First-principles data

PuAgCd (space group No. 187) by r2SCAN meta-GGA => total magnetic moment per formula unit 0.00 μB
Ru2CoNi2Al3 (space group No. 160) by GGA-PBEsol (remark: another spin order may be lower) => total magnetic moment per formula unit 2.50 μB
Ni8Al (space group No. 139) by DFT-LDA => total magnetic moment per formula unit 2.54 μB
TiCoAl2 (space group P4/mmm) by WC => total magnetic moment per formula unit 0.37 μB
Cs3Mn2F9 (space group No. 5) by r2SCAN+U+rVV10 (remark: the magnetic order is undecided) => total magnetic moment per formula unit 8.00 μB
NaZnP (space group No. 129) by HSE06 hybrid DFT => total magnetic moment per formula unit 0.00 μB
Zr7VFeNi7As8 (space group Pm) by r2SCAN meta-GGA => total magnetic moment per formula unit 0.00 μB
L12 MnPt3 (space group Pm-3m) by r2SCAN+rVV10 => total magnetic moment per formula unit 4.64 μB
CuGaGeS4 (space group I-4) by r2SCAN meta-GGA => total magnetic moment per formula unit 0.00 μB
Ni5Ge (space group C2/m) by GGA-PBEsol => total magnetic moment per formula unit 0.46 μB
Na2MnO2 (space group Immm) by r2SCAN meta-GGA => total magnetic moment per formula unit 0.00 μB
ScOs2Si2 (space group I4/mmm) by r2SCAN meta-GGA => total magnetic moment per formula unit 0.00 μB